Task: estimate the r²SCAN result for Mg3Au2Al in Ibam.
Answer: interband ε2 (0.5 eV) 148, interband ε2 (0.75 eV) 101, interband ε2 (1 eV) 62, interband ε2 (1.25 eV) 37, interband ε2 (1.5 eV) 22 and interband ε2 (2 eV) 11

Task: estimate the r²SCAN result for tetragonal ZrCo4Sn6 in I-42m.
Answer: electrons per atom (filled shells, Sn 5p) 2.7 and band centre from the Fermi level (filled shells, Sn 5p) -3.90 eV

Q: What does r²SCAN give for ErMg2 in P63/mmc (remark: metallic, and in good metals electrons carry most of the heat)?
A: The bulk over shear modulus is 1.75, the longitudinal sound speed is 4.16 km/s, the transverse sound speed is 2.37 km/s, the mean sound speed is 2.64 km/s, the Debye temperature is 267 K and the minimum lattice thermal conductivity is 0.57 W/(m K).

Task: estimate the r2SCAN+rVV10 result for tetragonal CaYb2SbBr3 in P4/mmm.
Answer: electrons per atom (filled shells, Sb 5p) 4.3, band centre from the valence band top (filled shells, Sb 5p) -2.72 eV, electrons per atom (filled shells, Br 4p) 5.4 and band centre from the valence band top (filled shells, Br 4p) -5.58 eV

Task: estimate the HSE06 result for rhombohedral Sr2YAsO6 in R-3.
Answer: calculated least direct gap 5.75 eV and calculated band gap with spin-orbit coupling 5.75 eV

Q: What does r²SCAN give for C14 MgCo2 in P63/mmc?
A: The plasma frequency is 5.93 eV, the rms Fermi velocity is 4.75 ×10⁵ m/s, the resistivity times mean free path is 8.41 ×10⁻¹⁶ Ω m², the lowest plasma frequency is 5.74 eV, the highest plasma frequency is 6.02 eV and the resistivity times mean free path along best axis is 8.15 ×10⁻¹⁶ Ω m².

Q: What does r2SCAN+rVV10 with HSE06 band edges give for P42/mcm AgTaF6(102) with a Pnma Ca2SiO4(100) overlayer?
A: The valence offset (film less substrate) is -0.155 eV and the conduction offset (film less substrate) is 0.576 eV.

Q: What does r²SCAN give for orthorhombic ScFe6Ga6 in Immm?
A: The mean Bader charge (Sc) is 1.54 e, the mean Bader charge (Fe) is -0.09 e and the mean Bader charge (Ga) is -0.16 e.

Q: What does rVV10 give for Zr6Se3S in Amm2?
A: The bulk modulus is 66 GPa.

Task: estimate the r²SCAN result for Mg2Ni2Cu in P4/mbm.
Answer: unscreened plasma energy of free electrons 4.40 eV, least unscreened plasma energy over polarisations 2.94 eV, lowest plasmon 9.38 eV, plasmonic quality −ε1/ε2 at 633 nm 0.04, sunlight absorbed by an opaque piece 41 % and daylight through a 10 nm film 22 %

Task: estimate the r²SCAN result for monoclinic Ca2Rh2In in C2/c.
Answer: volume 22 Å³/atom

Q: What does r²SCAN give for scheelite-type SmAsO4?
A: The static permittivity is 12.